First-principles data

InN [P63/mmc]
functional: PBEsol
unit-cell volume: 51.44 Å³
number of formula units Z: 2
volume per atom: 12.86 Å³

BaInIrZn [R3m, rhombohedral]
functional: PBEsol
conventional cell volume (hexagonal axes): 302.9 Å³
number of formula units Z: 3

AlGa3N2Sb2 [Cmm2, orthorhombic]
functional: PBEsol
unit-cell volume: 294.2 Å³
number of formula units Z: 2

B2 AuZn [Pm-3m, cubic]
functional: vdW-DF
conventional cell volume: 34.56 Å³
number of atoms in the cell: 2

Ti3Fe2Pt [P4/mmm]
functional: OFR2
unit cell volume: 80.62 Å³
number of atoms in the cell: 6

rocksalt NY
functional: PBEsol
cell volume: 114.6 Å³
number of formula units Z: 4
volume per atom: 14.32 Å³

SnSi3Ge2C2 [Pm]
functional: PBEsol
unit cell volume: 124.1 Å³
number of formula units Z: 1

O12Sr3Ta4 [Im-3, cubic]
functional: r2SCAN
unit-cell volume (38 atoms): 509.6 Å³